DFT results

compound	symmetry	method	result
LaPt	Cmcm, #63	DFT (r2SCAN)	unit cell volume 202.4 Å³; number of atoms in the cell 8; volume per atom 25.30 Å³
LaRh₂PtB	P4/mmm, #123	SCAN	unit cell volume (Z = 1) 78.69 Å³; volume per atom 15.74 Å³
Y2GeSiO7	Cm	DFT-PBEsol	unit cell volume 296.5 Å³; number of formula units Z 2; volume per atom 13.48 Å³
BaAg₂SiO₄	I4̄2m, #121	hybrid DFT (HSE06)	unit cell volume (16 atoms) 236.8 Å³
BaLiAgGeSe₄	I4̄, #82	DFT-PBEsol	unit cell volume 405.3 Å³; number of atoms in the cell 16
PtV2S2Se4	C2/m	r2SCAN+D3(BJ)	unit cell volume (Z = 2) 343.8 Å³; volume per atom 19.10 Å³
GeSn₄SeTe₄	I4mm, #107	r2SCAN+rVV10	unit cell volume (20 atoms) 600.1 Å³
Ti₃Mn₈Al₅	I4/mmm, #139	DFT (r2SCAN)	unit cell volume (Z = 2) 455.0 Å³
V₆BiSb₃	R3m, #160	DFT-PBEsol	unit cell volume (hexagonal axes) 525.7 Å³; number of atoms in the cell 30
Li3PO4	P-3m1	r2SCAN+D3(BJ)	unit cell volume (16 atoms) 155.0 Å³; volume per atom 9.687 Å³
cubic cesium tin trichloride	-	r2SCAN+D3	unit cell volume 169.5 Å³; number of formula units Z 1; volume per atom 33.91 Å³
CsCu3S2	P-3m1	DFT (r2SCAN)	unit cell volume (Z = 1) 163.7 Å³; volume per atom 27.29 Å³
MgOsO4	P2/c	MACE-MPA-0 (machine-learned potential)	unit cell volume (Z = 2) 133.8 Å³; volume per atom 11.15 Å³
Cu₄Al	P2₁/m, #11	DFT (r2SCAN)	unit cell volume 119.2 Å³; number of atoms in the cell 10
Zr2Co2Zn	C2/m	SOGGA	unit cell volume (10 atoms) 151.4 Å³
B2 NiGa	Pm3̄m, #221	vdW-DF2	unit cell volume 27.52 Å³; number of formula units Z 1